{"formula": "SrPtZn", "sg": "No. 62", "xc": "r2SCAN", "stiffness matrix element C11 [GPa]": 103, "stiffness matrix element C12 [GPa]": 49.5, "stiffness matrix element C13 [GPa]": 52.3, "stiffness matrix element C22 [GPa]": 118, "stiffness matrix element C23 [GPa]": 68.9, "stiffness matrix element C33 [GPa]": 99.0}
{"formula": "ordered Ag₂In₀.₅Ga₀.₅", "sg": "No. 12", "xc": "r2SCAN", "remark": "elastically unstable", "stiffness matrix element C44 [GPa]": 11.8, "stiffness matrix element C55 [GPa]": 24.5, "stiffness matrix element C66 [GPa]": 15.6, "stiffness matrix element C15 [GPa]": 18.7, "stiffness matrix element C25 [GPa]": 8.2, "stiffness matrix element C35 [GPa]": -4.1}
{"formula": "Cd₅(BO₃)₃F", "sg": "No. 8", "xc": "r2SCAN", "stiffness matrix element C46 [GPa]": 4.5}
{"formula": "ScNb4C4", "sg": "I4/m", "xc": "r2SCAN", "stiffness matrix element C11 [GPa]": 419, "stiffness matrix element C12 [GPa]": 112, "stiffness matrix element C13 [GPa]": 108, "stiffness matrix element C33 [GPa]": 545, "stiffness matrix element C44 [GPa]": 142, "stiffness matrix element C66 [GPa]": 166}
{"formula": "HfO₂", "sg": "No. 12", "xc": "r2SCAN", "stiffness matrix element C46 [GPa]": -6.6}
{"formula": "BaBiCuTe3", "sg": "P21/m", "xc": "r²SCAN+rVV10", "stiffness matrix element C44 [GPa]": 17.1, "stiffness matrix element C55 [GPa]": 15.5, "stiffness matrix element C66 [GPa]": 34.0, "stiffness matrix element C15 [GPa]": -0.8, "stiffness matrix element C25 [GPa]": -2.0, "stiffness matrix element C35 [GPa]": 1.2}
{"formula": "BaPtGaSn₂", "sg": "No. 107", "xc": "r2SCAN", "stiffness matrix element C11 [GPa]": 114, "stiffness matrix element C12 [GPa]": 33.7, "stiffness matrix element C13 [GPa]": 50.6, "stiffness matrix element C33 [GPa]": 114, "stiffness matrix element C44 [GPa]": 36.1, "stiffness matrix element C66 [GPa]": 33.3}
{"formula": "ZrFe₆Al₆", "sg": "No. 71", "xc": "r2SCAN", "stiffness matrix element C11 [GPa]": 298, "stiffness matrix element C12 [GPa]": 23.5, "stiffness matrix element C13 [GPa]": 64.2, "stiffness matrix element C22 [GPa]": 321, "stiffness matrix element C23 [GPa]": 17.7, "stiffness matrix element C33 [GPa]": 308}